We ran r²SCAN on Sc2AsO2 (space group I4/mmm) and found that its energy above the convex hull is 193 meV/atom, its cohesive energy is 6.12 eV per atom, its density of states at the Fermi level is 0.13 per eV per atom, its Sommerfeld parameter γ from the bare DOS at EF is 1.50 mJ/(mol K²) and its mass density is 4.31 g cm⁻³. We ran PBEsol+DMFT on ReCoIn (space group I4mm) and found that its coefficient of the T-linear term in the electronic heat capacity is 11.043 mJ/(mol K²). When calcium nitride bromide (Ca2NBr) (space group R-3m) is calculated with r²SCAN, the molar heat capacity at constant volume at 50 K is 20.4 J/(mol K), the molar heat capacity at constant volume at 100 K is 51.2 J/(mol K), the molar heat capacity at constant volume at 200 K is 79.6 J/(mol K), the molar heat capacity at constant volume at 298 K is 89.6 J/(mol K), the molar heat capacity at constant volume at 600 K is 96.8 J/(mol K) and the molar heat capacity at constant volume at 1000 K is 98.8 J/(mol K). When RuFe2ZnC (space group P4/mmm) is calculated with PBEsol+DMFT, the coefficient of the T-linear term in the electronic heat capacity is 80.10 mJ/(mol K²). We ran PBEsol+DMFT on NbAu3 (space group P4/nmm) and found that its coefficient of the T-linear term in the electronic heat capacity is 9.348 mJ/(mol K²). We ran r²SCAN on BaAu4Sn (space group C2/m) and found that its energy above the convex hull is 59 meV/atom, its cohesive energy is 3.62 eV per atom, its density of states at the Fermi level is 0.39 per eV per atom, its Sommerfeld parameter γ from the bare DOS at EF is 5.52 mJ/(mol K²), its mass density is 11.96 g cm⁻³ and its E_form (SOC) is -0.454 eV per atom. When Y5Mg8Cu5 (space group Pmma) is calculated with r²SCAN, the energy above the convex hull is 1 meV/atom, the cohesive energy is 3.17 eV per atom, the density of states at the Fermi level is 0.76 per eV per atom, the Sommerfeld parameter γ from the bare DOS at EF is 32.4 mJ/(mol K²) and the mass density is 4.09 g cm⁻³. We ran r²SCAN on Y5ScN6 (space group C2/m) and found that its vibrational entropy at 50 K is 10 J/(mol K), its vibrational entropy at 100 K is 53 J/(mol K), its vibrational entropy at 200 K is 160 J/(mol K), its vibrational entropy at 298 K is 250 J/(mol K), its vibrational entropy at 600 K is 438 J/(mol K) and its vibrational entropy at 1000 K is 586 J/(mol K). When MgZr5In3 (space group P63/mcm) is calculated with r²SCAN, the energy above the convex hull is 8 meV/atom, the cohesive energy is 4.48 eV per atom, the density of states at the Fermi level is 0.74 per eV per atom, the Sommerfeld parameter γ from the bare DOS at EF is 15.75 mJ/(mol K²) and the mass density is 6.86 g cm⁻³. When Ti2Co3 (space group I4/mmm) is calculated with r²SCAN, the energy above the convex hull is 14 meV/atom, the cohesive energy is 5.02 eV per atom, the density of states at the Fermi level is 0.59 per eV per atom, the Sommerfeld parameter γ from the bare DOS at EF is 7.00 mJ/(mol K²) and the mass density is 7.03 g cm⁻³. When Sr5Al5Si (space group P-6m2) is calculated with r²SCAN, the energy above the convex hull is 33 meV/atom, the cohesive energy is 3.18 eV per atom, the density of states at the Fermi level is 0.36 per eV per atom, the Sommerfeld parameter γ from the bare DOS at EF is 9.5 mJ/(mol K²) and the mass density is 3.25 g cm⁻³. When RhGa2Al6 (space group P-62m) is calculated with PBEsol+DMFT, the coefficient of the T-linear term in the electronic heat capacity is 5.022 mJ/(mol K²).